[r²SCAN] Nb1 Si1 Ta1 (Fmmm): unit-cell volume = 387.7 Å³, number of atoms in the cell = 24, volume per atom = 16.15 Å³
[PET-OMat-S (machine-learned potential)] As1 Ba4 P11 (P1): unit-cell volume = 417.9 Å³, number of formula units Z = 1
[r²SCAN] MgHg2SSe2 (Cmc21): unit-cell volume = 650.7 Å³, number of atoms in the cell = 24
[GGA-PBEsol] LiAg2Al3Te6 (P31m): unit-cell volume = 313.9 Å³, number of formula units Z = 1
[LAK] Hf1 O4 Sn1 (I41/amd): unit-cell volume (Z = 4) = 314.2 Å³
[RPBE] Pt1 Se3 Te1 Zn3 (P4/mmm): unit-cell volume = 171.0 Å³, number of formula units Z = 1
[GGA-PBEsol] Ba1 C1 Ru2 Si1 (Cmcm): unit-cell volume = 333.2 Å³, number of formula units Z = 4
[r²SCAN] Ti3GaC2 (P63/mmc): unit-cell volume (Z = 2) = 149.8 Å³
[GGA-PBEsol] Ge1 O8 Si3 (Cmmm): unit-cell volume = 197.7 Å³, number of formula units Z = 2
[PET-OMat-S (machine-learned potential)] Ni4AgAl5 (P4/mmm): unit-cell volume = 129.0 Å³, number of formula units Z = 1, volume per atom = 12.90 Å³
[r²SCAN] Cu10 Pd5 Sn3 (P4mm): unit-cell volume (Z = 1) = 256.5 Å³
[optB88-vdW] As1 Cl1 Se1 (C2/m): unit-cell volume (Z = 4) = 304.1 Å³